Computed values

Compound & Space group & Theory & Remark & Result \\
\hline
CoCeSi2 & Cmcm & DFT-r2SCAN & - & magnetic moment per formula unit 0.00 μB \\
Al2Be2MgN4 & P-3m1 & DFT-PBEsol & - & magnetic moment 0.00 μB per formula unit \\
V3O5 & Cmcm & DFT-PBE & - & total spin moment 5.00 μB/formula unit \\
γ′-Fe4N & Pm-3m & RPBE & - & total spin moment 10.21 μB per formula unit \\
TlIBr2 & R-3m & r²SCAN+rVV10 & - & total moment μ_tot 0.00 μB per formula unit \\
CuAuS & Fd-3m & DFT-r2SCAN & - & total spin moment 0.00 μB per formula unit \\
Ni2PdCu3Fe6 & P4/mmm & DFT-PBEsol & another spin order may be lower & total magnetic moment 17.22 μB/formula unit \\
Np3NaRb4S8 & R-3m & r²SCAN+rVV10 & - & total magnetic moment 10.00 μB per formula unit \\